DFT results

CaTiAs$_2$O$_8$ [P-3] / GGA-PBEsol / median energy of the optical transitions: 6.821 eV
Hf$_3$GeC$_2$ [R-3m] / the RPA on formation and cohesion (on r2SCAN's orbitals) / cohesive energy by the RPA: 7.12 eV per atom / formation energy by the RPA: -0.94 eV per atom
Fe$_5$Co$_3$PdNi [P4mm] / r2SCAN meta-GGA (remark: doubtful: it relaxed to a cell whose proportions differ from the given one's by over 8%; without LO-TO splitting) / top optical phonon: 286 cm-1
ThNi$_2$In$_2$ [P4/nmm] / r2SCAN meta-GGA / calculated band gap: 0.0 eV
Ni6ZnB3 [Cmc21] / r2SCAN meta-GGA / absorption of a small sphere in water (400 to 700 nm): 19 μm²/μm³ / absorption of a small sphere in water (700 to 1350 nm): 5.4 μm²/μm³
K$_2$NdP$_2$S$_7$ [P2$_1$/c], (10-3) surface, terminated by KS (out of K$_4$S$_8$), with half a plane of S, PS, Nd, P, half a plane of S, K$_3$S$_7$ (out of K$_4$S$_8$) and 2 S beneath / r2SCAN+rVV10 / surface energy: 0.3 J/m2
Ta3Ni [Pm-3n] / DFT-LDA / volume: 16 Å³/atom
Ba$_2$Ca(BO$_3$)$_2$ [C2/m], missing B atom / r2SCAN with HSE06 band edges (remark: further charges may be stable) / transition level above valence band (+2/+1): 0.57 eV / transition level below conduction band (+2/+1): 5.33 eV / transition level above valence band (+1/-1): 2.15 eV / transition level below conduction band (+1/-1): 3.75 eV / transition level above valence band (-1/-3): 2.89 eV / transition level below conduction band (-1/-3): 3.01 eV
CaY2Te3 [Immm] / r2SCAN+rVV10 / mean Bader basin volume (Ca): 14.3 Å³ / mean Bader basin volume (Y): 17.5 Å³ / mean Bader basin volume (Te): 42.8 Å³
K$_3$Ac$_2$PuS$_6$ [C2/m] / r2SCAN+rVV10 / energy above hull: 9 meV/atom / cohesive energy: 4.83 eV/atom / density: 4.74 g/cm³ / formation energy with spin-orbit coupling: -2.102 eV/atom
NbCuZn [Cmcm], with the lattice vectors of NbIrZn / HSE06 hybrid DFT / calculated band gap: 0.0 eV
La8RuIrPt2 [P2/m] / r2SCAN meta-GGA / field gradient Vzz (Ru): 7.92 ×10²¹ V/m² / field gradient's asymmetry (Ru): 0.90 / quadrupole coupling size (Ru): 88.1 MHz / highest NQR line (Ru): 23.7 MHz
CaY$_2$ScS$_4$ [P2/m] / r2SCAN meta-GGA / nearest neighbours (Sc–S): 2.68 Å / nearest neighbours (Y–S): 2.73 Å / nearest neighbours (Ca–S): 2.74 Å
Ti$_9$Se$_2$ [Pbam] / r2SCAN meta-GGA (remark: metallic, and in good metals electrons carry most of the heat) / bulk over shear modulus: 2.09 / longitudinal sound speed: 5.99 km/s / transverse sound speed: 3.24 km/s / mean sound speed: 3.61 km/s / Debye temperature: 421 K / minimum lattice thermal conductivity: 1.1 W/(m K)
PdAu$_4$Sn [C2/m], biaxial ε$_∥$ = +2.25%, (010) plane / HSE06 hybrid DFT / lowest optical phonon at the zone centre (negative if imaginary): 37.65 cm⁻¹
CuGa2AsSe2 [I-4m2], holes / r2SCAN + SOC (remark: The undoped crystal's own electrons and holes change the coefficient by 10 μV/K or more up to 10¹⁸ per cm³ at 300 K, up to 10¹⁹ at 600 K and up to 10²⁰ at 900 K, and the second set's often at heavier doping and lower temperature too. Those values, of which some even have their sign reversed, hang on the gap, and on giving electrons and holes the same relaxation time. r2SCAN usually makes a gap too narrow. HSE06 gives these bands a gap of 0.82 eV) / highest power factor over relaxation time (300 K): 11 ×10¹⁰ W/(m K² s) / highest power factor over relaxation time (600 K): 35 ×10¹⁰ W/(m K² s) / highest power factor over relaxation time (900 K): 59 ×10¹⁰ W/(m K² s)
YPdBC [P4/nmm] / GGA-PBEsol / energy of formation: -0.6 eV/atom
Ag7Sb [Fm-3m] / r2SCAN meta-GGA / mean Bader basin volume (Ag): 17.8 Å³ / mean Bader basin volume (Sb): 21.6 Å³
SrTa$_2$O$_6$ [Pnma], structure from r2SCAN relaxation / G0W0@r2SCAN / calculated band gap: 5.3 eV; vs observed: band gap = 4.4 eV (orthorhombic)
Sr$_2$Bi$_2$O$_2$S$_3$ [C2/m], Pb-for-Bi substitution, at the defect's most favorable μ limit / r2SCAN with HSE06 band edges / formation energy with Fermi level in mid gap: 0.40 eV
YCoSi$_2$ [Cmcm] / the RPA on formation and cohesion (on r2SCAN's orbitals) / cohesive energy by the RPA: 5.09 eV per atom
KNaTlI3 [P21/m] / r2SCAN+rVV10 / nearest neighbours (Na–I): 3.04 Å / nearest neighbours (Tl–I): 3.35 Å / nearest neighbours (K–I): 3.53 Å
Cd$_2$SnGeP$_4$ [I-4], missing Sn atom, at the defect's most favorable μ limit / r2SCAN with HSE06 band edges (remark: further charges may be stable) / formation energy with Fermi level in mid gap: 1.88 eV
Hf$_3$Rh$_2$CuZn$_3$ [P-62m] / r2SCAN meta-GGA / permittivity at 633 nm (ε1): 0.27 / permittivity at 633 nm (ε2): 18